## Al2PBi [R-3m, #166]
rMS-RPBEl results
reflectance at 589 nm: 53.82 %
refractive index at 589 nm: 3.919
extinction coefficient at 589 nm: 3.122
refractive index at 193 nm: 0.724
extinction coefficient at 193 nm: 2.517

## KAcSn2Cl8 [P-1, #2], 119Sn Mössbauer parameters
r2SCAN+rVV10 results
isomer shift against CaSnO3 or SnO2 (Sn): 3.93 mm/s
quadrupole splitting (Sn): 1.15 mm/s
field gradient Vzz (Sn): -13.8 ×10²¹ V/m²
field gradient's asymmetry (Sn): 0.16

## BiO2 [Pnna]
r2SCAN results
mean Bader charge (Bi): 2.32 e
mean Bader charge (O): -1.16 e

## FePt5Ga2 [Cmmm], (311) surface
r2SCAN results
surface energy: 1.72 J/m2

## Sr7Mn4O15 [P21/c, #14], at 600 K
r2SCAN+U results
frequency below which heat is carried (50%): 51 cm-1
frequency below which heat is carried (90%): 484 cm-1

## Ba3Pd2P2 [Immm, #71]
r2SCAN+rVV10 results
elastic constant (C11): 90.8 GPa
elastic constant (C12): 25.6 GPa
elastic constant (C13): 28.2 GPa
elastic constant (C22): 88.0 GPa
elastic constant (C23): 35.7 GPa
elastic constant (C33): 77.6 GPa

## TiVOs6B16 [Amm2]
r2SCAN results
volume: 8.9 Å³/atom

## YSbSe3 [P21/m], electrons
r2SCAN with spin–orbit coupling results
remark: The undoped crystal's own electrons and holes change the coefficient by 10 μV/K or more up to 10¹⁸ per cm³ at 900 K, and the second set's often at heavier doping and lower temperature too. Those values hang on the gap, and on giving electrons and holes the same relaxation time. r2SCAN usually makes a gap too narrow. HSE06 gives these bands a gap of 1.27 eV
Seebeck coefficient at 600 K (doping 1e+18 per cm³): -563 μV/K
Seebeck coefficient at 600 K (doping 1e+19 per cm³): -365 μV/K
Seebeck coefficient at 600 K (doping 1e+20 per cm³): -171 μV/K
Seebeck coefficient at 600 K (doping 1e+21 per cm³): -41 μV/K